{"formula": "greenockite (cadmium sulfide)", "experiment": "band gap 2.42 eV (wurtzite, at Γ)", "xc": "HSE06", "calculated band-gap energy [eV]": 1.97}
{"formula": "monoclinic Pb7S2I10", "sg": "Pm", "xc": "PBE", "calculated band-gap energy [eV]": 1.89}
{"formula": "orthorhombic CuPt3O4", "sg": "Pmmm", "xc": "r2SCAN", "ΔEf [eV atom⁻¹]": -0.50}
{"formula": "cubic lithium iodide", "case": "ε_[001] = +1%, uniaxial", "experiment": "unstrained LiI (Fm-3m): band gap 5.9 eV", "xc": "GW (G0W0 from PBE)", "calculated band-gap energy [eV]": 6.01}
{"formula": "HfZrNbTe6", "sg": "Cm", "case": "sheet, 2 layers", "xc": "PBE+D3(BJ)", "energy of cleavage [J/m²]": 0.63}
{"formula": "monoclinic CsIrO4", "sg": "C2/c", "xc": "HSE06", "calculated lowest direct bandgap [eV]": 1.89}
{"formula": "Rb3YO3", "sg": "C2/m", "xc": "r2SCAN+rVV10", "mass per unit volume [g/cm³]": 4.01, "ΔE vs. competing phases [meV per atom]": 83, "atomisation energy per atom [eV atom⁻¹]": 4.32}
{"formula": "cristobalite-type boron arsenate", "case": "under an applied pressure of 2.5 GPa", "xc": "HSE06+D3(BJ)", "calculated band-gap energy [eV]": 6.46}
{"formula": "Mg2SeS", "sg": "P4/mmm", "xc": "PET-OMAD-S (machine-learned potential)", "speed of sound (shear waves, polycrystal) [km s⁻¹]": 3.650, "elastic-constant Debye temperature TD [K]": 452.2}
{"formula": "orthorhombic Mg15Os6Sb2H36", "sg": "Imm2", "xc": "r2SCAN", "total magnetic moment per atom [Bohr magnetons per atom]": 0.00}
{"formula": "hexagonal CsV3Sb4As", "sg": "P6/mmm", "xc": "r2SCAN", "mass per unit volume [g/cm³]": 5.79, "ΔE vs. competing phases [meV per atom]": 77, "DOS at the Fermi level [per eV per atom]": 0.57}
{"formula": "orthorhombic Cr2F7", "sg": "Imma", "xc": "r2SCAN+U", "mass per unit volume [g/cm³]": 3.27, "ΔE vs. competing phases [meV per atom]": 24}